Calculated properties

rev-vdW-DF2+U run on Mn₃FeGe₂F₁₂ (C2, #5) (remark: another spin order may be lower) finished: net magnetic moment = 19.00 μB per formula unit
PBE run on KRhO₂ (R-3m, #166) finished: net magnetic moment = 0.00 μB per formula unit
LDA+U run on GdCuO2 (P63/mmc) (remark: other calculations of this phase find no net moment) finished: net magnetic moment = 7.0 μB per formula unit
r2SCAN run on Yb4Ru7Sb6 (Im-3m) finished: net magnetic moment = 3.71 μB per formula unit
r2SCAN+U+rVV10 run on RbTl2MoBr8 (P2/m) finished: net magnetic moment = 0.00 μB per formula unit
r2SCAN run on NiAs-type TiSb (remark: the magnetic order is undecided) finished: net magnetic moment = 0.00 μB per formula unit
r2SCAN+U run on BaNpO₂(PO₄)·H₂O (P2₁/c, #14) finished: net magnetic moment = 1.00 μB per formula unit
r2SCAN+rVV10 run on Rb₂TiCl₄F₂ (C2/m, #12) finished: net magnetic moment = 0.00 μB per formula unit